We ran r2SCAN + SOC on Sc2Se3 [C2/m] (remark: The undoped crystal's own electrons and holes change the coefficient by 10 μV/K or more up to 10¹⁸ per cm³ at 900 K, and the second set's often at heavier doping and lower temperature too. Those values hang on the gap, and on giving electrons and holes the same relaxation time. r2SCAN usually makes a gap too narrow. HSE06 gives these bands a gap of 1.24 eV) and found that its undoped Seebeck coefficient (best conducting, 600 K) is -125 μV/K, its undoped Seebeck coefficient (best conducting, 900 K) is -99 μV/K, its undoped Seebeck coefficient (second, 600 K) is -54 μV/K, its undoped Seebeck coefficient (second, 900 K) is -26 μV/K, its undoped Seebeck coefficient (third, 600 K) is 41 μV/K and its undoped Seebeck coefficient (third, 900 K) is -11 μV/K.
We ran HSE06 + SOC on SiAs$_{2}$Te$_{4}$ [R$\bar{3}$m] and found that its undoped Seebeck coefficient (900 K) is -51 μV/K.
We ran HSE06 + SOC on ZrCuBiS$_{4}$ [Imma] and found that its undoped Seebeck coefficient (a, 600 K) is -417 μV/K, its undoped Seebeck coefficient (a, 900 K) is -363 μV/K, its undoped Seebeck coefficient (b, 600 K) is -322 μV/K, its undoped Seebeck coefficient (b, 900 K) is -235 μV/K, its undoped Seebeck coefficient (c, 600 K) is 534 μV/K and its undoped Seebeck coefficient (c, 900 K) is 476 μV/K.
We ran r2SCAN + SOC on W3MoSe4S4 [P3m1] (remark: The undoped crystal's own electrons and holes change the coefficient by 10 μV/K or more up to 10¹⁹ per cm³ at 900 K, and the second set's often at heavier doping and lower temperature too. Those values hang on the gap, and on giving electrons and holes the same relaxation time. r2SCAN usually makes a gap too narrow. HSE06 gives these bands a gap of 0.95 eV) and found that its undoped Seebeck coefficient (600 K) is -199 μV/K and its undoped Seebeck coefficient (900 K) is -161 μV/K.
When Bi2Ge3S6 [C2/m] is calculated with r2SCAN + SOC (remark: The undoped crystal's own electrons and holes change the coefficient by 10 μV/K or more up to 10¹⁸ per cm³ at 300 K, up to 10¹⁹ at 600 K and up to 10²⁰ at 900 K, and the second set's often at heavier doping and lower temperature too. Those values, of which some even have their sign reversed, hang on the gap, and on giving electrons and holes the same relaxation time. r2SCAN usually makes a gap too narrow. HSE06 gives these bands a gap of 0.38 eV), the undoped Seebeck coefficient (best conducting, 300 K) is -167 μV/K, the undoped Seebeck coefficient (best conducting, 600 K) is -155 μV/K, the undoped Seebeck coefficient (best conducting, 900 K) is -124 μV/K, the undoped Seebeck coefficient (second, 300 K) is 19 μV/K, the undoped Seebeck coefficient (second, 600 K) is -82 μV/K and the undoped Seebeck coefficient (second, 900 K) is -124 μV/K.
When marcasite-type ruthenium diarsenide [Pnnm] is calculated with HSE06 + SOC, the undoped Seebeck coefficient (a, 600 K) is 238 μV/K, the undoped Seebeck coefficient (a, 900 K) is 111 μV/K, the undoped Seebeck coefficient (b, 600 K) is 660 μV/K, the undoped Seebeck coefficient (b, 900 K) is 460 μV/K, the undoped Seebeck coefficient (c, 600 K) is 120 μV/K and the undoped Seebeck coefficient (c, 900 K) is -9 μV/K.
When ordered Mg$_{0.25}$Zn$_{0.75}$Te [I$\bar{4}$2m] is calculated with r2SCAN + SOC, the undoped Seebeck coefficient (a, 900 K) is -580 μV/K and the undoped Seebeck coefficient (c, 900 K) is -506 μV/K.
When alpha-gallium germanium telluride is calculated with r2SCAN + SOC (remark: The undoped crystal's own electrons and holes change the coefficient by 10 μV/K or more up to 10¹⁸ per cm³ at 600 K and up to 10¹⁹ at 900 K, and the second set's often at heavier doping and lower temperature too. Those values, of which some even have their sign reversed, hang on the gap, and on giving electrons and holes the same relaxation time. r2SCAN usually makes a gap too narrow. HSE06 gives these bands a gap of 0.80 eV), the undoped Seebeck coefficient (a, 300 K) is -551 μV/K, the undoped Seebeck coefficient (a, 600 K) is -374 μV/K, the undoped Seebeck coefficient (a, 900 K) is -302 μV/K, the undoped Seebeck coefficient (c, 300 K) is 390 μV/K, the undoped Seebeck coefficient (c, 600 K) is 185 μV/K and the undoped Seebeck coefficient (c, 900 K) is 118 μV/K.
When In$_{2}$TeSe$_{2}$ [I4$_{1}$md] is calculated with r2SCAN + SOC, the undoped Seebeck coefficient (900 K) is -834 μV/K.
We ran HSE06 + SOC on anti-Ruddlesden-Popper Ca$_{4}$Sb$_{2}$O [I4/mmm] and found that its undoped Seebeck coefficient (a, 900 K) is -246 μV/K and its undoped Seebeck coefficient (c, 900 K) is 326 μV/K.
When lapieite (NiCuSbS$_{3}$) is calculated with r2SCAN + SOC (remark: The undoped crystal's own electrons and holes change the coefficient by 10 μV/K or more up to 10¹⁹ per cm³ at 600 K and up to 10²⁰ at 900 K, and the second set's often at heavier doping and lower temperature too. Those values hang on the gap, and on giving electrons and holes the same relaxation time. r2SCAN usually makes a gap too narrow), the undoped Seebeck coefficient (300 K) is -83 μV/K.
We ran HSE06 + SOC on SnCdAg$_{2}$S$_{4}$ [I$\bar{4}$2m] and found that its undoped Seebeck coefficient (a, 900 K) is -485 μV/K and its undoped Seebeck coefficient (c, 900 K) is -500 μV/K.
We ran r2SCAN + SOC on YZnPO [R-3m] and found that its undoped Seebeck coefficient (900 K) is 157 μV/K.
When BiSrO$_{3}$ [C2/m] is calculated with HSE06 + SOC, the undoped Seebeck coefficient (600 K) is -296 μV/K and the undoped Seebeck coefficient (900 K) is -204 μV/K.
When ZrGeTe [P4/nmm] is calculated with HSE06 + SOC, the undoped Seebeck coefficient (c, 300 K) is -12 μV/K, the undoped Seebeck coefficient (c, 600 K) is -22 μV/K and the undoped Seebeck coefficient (c, 900 K) is -27 μV/K.
We ran r2SCAN + SOC on ScAgCa$_{2}$Te$_{4}$ [P2/m] (remark: The undoped crystal's own electrons and holes change the coefficient by 10 μV/K or more up to 10¹⁹ per cm³ at 600 K and up to 10²⁰ at 900 K, and the second set's often at heavier doping and lower temperature too. Those values, of which some even have their sign reversed, hang on the gap, and on giving electrons and holes the same relaxation time. r2SCAN usually makes a gap too narrow. HSE06 gives these bands a gap of 0.77 eV) and found that its undoped Seebeck coefficient (best conducting, 300 K) is 53 μV/K, its undoped Seebeck coefficient (best conducting, 600 K) is 7 μV/K, its undoped Seebeck coefficient (best conducting, 900 K) is -31 μV/K, its undoped Seebeck coefficient (second, 300 K) is -246 μV/K, its undoped Seebeck coefficient (second, 600 K) is -162 μV/K and its undoped Seebeck coefficient (second, 900 K) is -116 μV/K.
When BaLi$_{2}$Si [Pmmn] is calculated with HSE06 + SOC, the undoped Seebeck coefficient (a, 300 K) is 78 μV/K, the undoped Seebeck coefficient (a, 600 K) is 90 μV/K, the undoped Seebeck coefficient (a, 900 K) is 88 μV/K, the undoped Seebeck coefficient (b, 300 K) is 87 μV/K, the undoped Seebeck coefficient (b, 600 K) is 86 μV/K and the undoped Seebeck coefficient (b, 900 K) is 76 μV/K.
We ran HSE06 + SOC on HfGeTe$_{4}$ [Cmc2$_{1}$] and found that its undoped Seebeck coefficient (c, 300 K) is 314 μV/K, its undoped Seebeck coefficient (c, 600 K) is 171 μV/K and its undoped Seebeck coefficient (c, 900 K) is 112 μV/K.
We ran HSE06 + SOC on Sr3BiAs [Pmmn] and found that its undoped Seebeck coefficient (a, 600 K) is -311 μV/K, its undoped Seebeck coefficient (a, 900 K) is -177 μV/K, its undoped Seebeck coefficient (c, 600 K) is -820 μV/K and its undoped Seebeck coefficient (c, 900 K) is -679 μV/K.
When germanium monotelluride [Pnma] is calculated with r2SCAN + SOC (remark: The undoped crystal's own electrons and holes change the coefficient by 10 μV/K or more up to 10¹⁹ per cm³ at 600 K and up to 10²⁰ at 900 K, and the second set's often at heavier doping and lower temperature too. Those values, of which some even have their sign reversed, hang on the gap, and on giving electrons and holes the same relaxation time. r2SCAN usually makes a gap too narrow. HSE06 gives these bands a gap of 0.48 eV), the undoped Seebeck coefficient (c, 300 K) is 514 μV/K, the undoped Seebeck coefficient (c, 600 K) is 326 μV/K and the undoped Seebeck coefficient (c, 900 K) is 245 μV/K.
When CdCuAgSiTe$_{4}$ [I$\bar{4}$] is calculated with r2SCAN + SOC (remark: The undoped crystal's own electrons and holes change the coefficient by 10 μV/K or more up to 10¹⁸ per cm³ at 600 K and up to 10¹⁹ at 900 K, and the second set's often at heavier doping and lower temperature too. Those values, of which some even have their sign reversed, hang on the gap, and on giving electrons and holes the same relaxation time. r2SCAN usually makes a gap too narrow. HSE06 gives these bands a gap of 0.96 eV), the undoped Seebeck coefficient (a, 300 K) is -574 μV/K, the undoped Seebeck coefficient (a, 600 K) is -294 μV/K, the undoped Seebeck coefficient (a, 900 K) is -204 μV/K, the undoped Seebeck coefficient (c, 300 K) is -528 μV/K, the undoped Seebeck coefficient (c, 600 K) is -219 μV/K and the undoped Seebeck coefficient (c, 900 K) is -121 μV/K.
When CuYOSe [P4/nmm] is calculated with r2SCAN + SOC, the undoped Seebeck coefficient (a, 900 K) is -536 μV/K and the undoped Seebeck coefficient (c, 900 K) is -868 μV/K.
We ran r2SCAN + SOC on InCdAgSe$_{3}$ [Cm] (remark: The undoped crystal's own electrons and holes change the coefficient by 10 μV/K or more up to 10¹⁸ per cm³ at 300 K, up to 10¹⁹ at 600 K and up to 10²⁰ at 900 K, and the second set's often at heavier doping and lower temperature too. Those values, of which some even have their sign reversed, hang on the gap, and on giving electrons and holes the same relaxation time. r2SCAN usually makes a gap too narrow. HSE06 gives these bands a gap of 0.71 eV) and found that its undoped Seebeck coefficient (best conducting, 300 K) is -102 μV/K, its undoped Seebeck coefficient (best conducting, 600 K) is -18 μV/K, its undoped Seebeck coefficient (best conducting, 900 K) is 6 μV/K, its undoped Seebeck coefficient (second, 300 K) is -283 μV/K, its undoped Seebeck coefficient (second, 600 K) is -166 μV/K and its undoped Seebeck coefficient (second, 900 K) is -139 μV/K.
When AgCaAs [P$\bar{6}$2m] is calculated with r2SCAN + SOC (remark: The undoped crystal's own electrons and holes change the coefficient by 10 μV/K or more up to 10¹⁸ per cm³ at 300 K, up to 10¹⁹ at 600 K and up to 10¹⁹ at 900 K, and the second set's often at heavier doping and lower temperature too. Those values hang on the gap, and on giving electrons and holes the same relaxation time. r2SCAN usually makes a gap too narrow. HSE06 gives these bands a gap of 0.07 eV), the undoped Seebeck coefficient (300 K) is 37 μV/K, the undoped Seebeck coefficient (600 K) is 32 μV/K and the undoped Seebeck coefficient (900 K) is 26 μV/K.
We ran HSE06 + SOC on Sn$_{5}$Se$_{7}$ [C2/m] and found that its undoped Seebeck coefficient (best conducting, 600 K) is 15 μV/K and its undoped Seebeck coefficient (best conducting, 900 K) is 26 μV/K.
When GaPd$_{5}$As [P4/mmm] is calculated with r2SCAN + SOC (remark: The undoped crystal's own electrons and holes change the coefficient by 10 μV/K or more up to 10²⁰ per cm³ at 300 K, up to 10²¹ at 600 K and up to 10²¹ at 900 K, and the second set's often at heavier doping and lower temperature too. Those values hang on the overlap, and on giving electrons and holes the same relaxation time. r2SCAN can close a real gap), the undoped Seebeck coefficient (300 K) is 3 μV/K, the undoped Seebeck coefficient (600 K) is 6 μV/K and the undoped Seebeck coefficient (900 K) is 9 μV/K.
We ran r2SCAN + SOC on SnBa$_{3}$O [Imma] (remark: The undoped crystal's own electrons and holes change the coefficient by 10 μV/K or more up to 10¹⁹ per cm³ at 300 K, up to 10²⁰ at 600 K and up to 10²⁰ at 900 K, and the second set's often at heavier doping and lower temperature too. Those values hang on the gap, and on giving electrons and holes the same relaxation time. r2SCAN can close a real gap) and found that its undoped Seebeck coefficient (300 K) is -2 μV/K, its undoped Seebeck coefficient (600 K) is 26 μV/K and its undoped Seebeck coefficient (900 K) is 26 μV/K.
We ran r2SCAN + SOC on Rh$_{2}$LiSi$_{2}$ [P4/mbm] (remark: The undoped crystal's own electrons and holes change the coefficient by 10 μV/K or more up to 10²¹ per cm³ at 300 K, up to 10²¹ at 600 K and up to 10²¹ at 900 K, and the second set's often at heavier doping and lower temperature too. Those values hang on the overlap, and on giving electrons and holes the same relaxation time. HSE06 gives these bands no gap) and found that its undoped Seebeck coefficient (a, 300 K) is 5 μV/K, its undoped Seebeck coefficient (a, 600 K) is 6 μV/K, its undoped Seebeck coefficient (a, 900 K) is 5 μV/K, its undoped Seebeck coefficient (c, 300 K) is 3 μV/K, its undoped Seebeck coefficient (c, 600 K) is 5 μV/K and its undoped Seebeck coefficient (c, 900 K) is 7 μV/K.
We ran HSE06 + SOC on Hg$_{2}$P$_{3}$Cl [C2/c] and found that its undoped Seebeck coefficient (900 K) is -295 μV/K.
When ordered In$_{0.5}$Al$_{0.5}$Sb [I$\bar{4}$2d] is calculated with r2SCAN + SOC (remark: The undoped crystal's own electrons and holes change the coefficient by 10 μV/K or more up to 10¹⁸ per cm³ at 900 K, and the second set's often at heavier doping and lower temperature too. Those values hang on the gap, and on giving electrons and holes the same relaxation time. r2SCAN usually makes a gap too narrow. HSE06 gives these bands a gap of 1.15 eV), the undoped Seebeck coefficient (600 K) is -415 μV/K and the undoped Seebeck coefficient (900 K) is -282 μV/K.
When SrTe$_{2}$ [I4/mcm] is calculated with HSE06 + SOC, the undoped Seebeck coefficient (600 K) is -10 μV/K and the undoped Seebeck coefficient (900 K) is -19 μV/K.